First-principles data

DFT-PBEsol predicts that BiF3 (Fm-3m) has a cell volume V of 184.5 Å³, a number of formula units Z of 4 and a volume per atom of 11.53 Å³.

MACE-MPA-0 (machine-learned potential) predicts that rhombohedral IrCo2PtAl4 (#166) has a unit cell volume (hexagonal axes) of 311.8 Å³ and a number of atoms in the cell of 24.

GFN1-xTB (tight binding) gives trigonal SnSi2Ge (#156) a unit cell volume of 100.3 Å³ and a number of formula units Z of 1.

DFT-PBEsol predicts that orthorhombic SnWO5 (#26) has a volume of the conventional unit cell of 223.9 Å³ and a number of formula units Z of 2.

MACE-MPA-0 (machine-learned potential) predicts that epsilon-titanium monoxide has a cell volume V of 61.83 Å³ and a number of atoms in the cell of 6.

DFT-r2SCAN predicts that monoclinic Cu2RuO4 (#10) has a cell volume V of 751.1 Å³, a number of atoms in the cell of 70 and a volume per atom of 10.73 Å³.

PET-MAD-S 1.6 (machine-learned potential) gives Sr3Zn3SeTeS4 (C2) a volume of the unit cell of 1175 Å³, a number of formula units Z of 4 and a volume per atom of 24.47 Å³.

r²SCAN+rVV10 predicts that monoclinic Y5PTe5 (#12) has a volume of the unit cell of 657.6 Å³, a number of formula units Z of 2 and a volume per atom of 29.89 Å³.

EAM (force field) predicts that tetragonal Ti2CoCu (#99) has a unit cell volume of 58.02 Å³ and a number of atoms in the cell of 4.

PET-MAD-S 1.6 (machine-learned potential) predicts that hexagonal KZnSb (#194) has a unit cell volume (6 atoms) of 185.0 Å³.

r²SCAN+rVV10 gives orthorhombic Sr2BeAs2 (#72) a volume of the unit cell (Z = 4) of 495.4 Å³.

MACE-MPA-0 (machine-learned potential) predicts that orthorhombic Ru3Co (#25) has a conventional cell volume of 52.62 Å³, a number of formula units Z of 1 and a volume per atom of 13.15 Å³.

DFT-r2SCAN gives rhombohedral molybdenum triboride (MoB3) (#166) a cell volume V (hexagonal axes, Z = 6) of 219.5 Å³.

rVV10 predicts that monoclinic CuBrCl (#10) has a unit cell volume of 142.0 Å³ and a number of formula units Z of 2.

DFT (LDA) predicts that orthorhombic NbTi3Si4 (#47) has a volume of the unit cell of 113.2 Å³, a number of formula units Z of 1 and a volume per atom of 14.16 Å³.

r²SCAN+U gives orthorhombic BaCo2O4 (#40) a unit cell volume (Z = 4) of 437.4 Å³.

DFT-PBE predicts that trigonal CuScSe2 (#156) has a unit cell volume (4 atoms) of 85.16 Å³.

r²SCAN+rVV10 gives Li2PbF6 (P-31m) a cell volume V of 99.45 Å³ and a number of formula units Z of 1.

r²SCAN+U+rVV10 gives K3TlFe2Cl9 (Cm) a volume of the conventional unit cell (Z = 2) of 809.4 Å³.

DFT-PBEsol gives tetragonal Sr6MgAg (#139) a volume of the unit cell of 665.0 Å³ and a number of formula units Z of 2.

vdW-DF3-opt2 gives NaLa2Se3 (P-3m1) a unit cell volume of 167.4 Å³, a number of formula units Z of 1 and a volume per atom of 27.90 Å³.

r²SCAN+rVV10 predicts that monoclinic Rb2NdErTe4 (#10) has a cell volume (Z = 1) of 299.8 Å³.

DFT (LDA) gives rhombohedral Mo2VC2 (#166) a unit cell volume (hexagonal axes) of 160.2 Å³ and a number of atoms in the cell of 15.

MACE-MPA-0+D3(BJ) (machine-learned potential) predicts that cubic La2ZnSnO6 (#225) has a cell volume of 518.1 Å³ and a number of atoms in the cell of 40.